DFT results

K2TlCuCl5 [P4/mmm]
functional: r2SCAN+rVV10
formation energy relative to the convex hull: 24 meV per atom
cohesive energy (E$_{coh}$): 3.20 eV atom⁻¹
N(E$_F$): 0.23 per eV per atom
unenhanced Sommerfeld coefficient γ: 4.95 mJ/(mol K²)
crystal density: 3.65 g/cm^3
formation energy E$_f$ calculated with spin–orbit coupling (SOC): -1.527 eV atom⁻¹

BaB$_2$S$_4$ [Cc]
functional: r²SCAN
Cv (T = 50 K): 37.1 J/(mol K)
Cv (T = 100 K): 71.4 J/(mol K)
Cv (T = 200 K): 111.3 J/(mol K)
Cv (T = 298 K): 134.4 J/(mol K)
Cv (T = 600 K): 161.0 J/(mol K)
Cv (T = 1000 K): 169.4 J/(mol K)

SrCdGe [Pnma]
functional: r²SCAN
formation energy relative to the convex hull: 0.0 meV per atom
cohesive energy (E$_{coh}$): 2.81 eV atom⁻¹
N(E$_F$): 0.09 per eV per atom
unenhanced Sommerfeld coefficient γ: 0.63 mJ/(mol K²)
crystal density: 5.89 g/cm^3

ScPt [Cmcm]
functional: r²SCAN
formation energy relative to the convex hull: 0.0 meV per atom
cohesive energy (E$_{coh}$): 6.17 eV atom⁻¹
N(E$_F$): 0.53 per eV per atom
unenhanced Sommerfeld coefficient γ: 2.50 mJ/(mol K²)
crystal density: 11.01 g/cm^3
formation energy E$_f$ calculated with spin–orbit coupling (SOC): -1.295 eV atom⁻¹
experiment: ScPt (CsCl type, Pm-3m): Sommerfeld coefficient = 2.64 mJ/(mol K²); ScPt (phase not stated): formation enthalpy = -209.6 kJ/mol, or -1.086 eV/atom (298 K, high temperature calorimetry)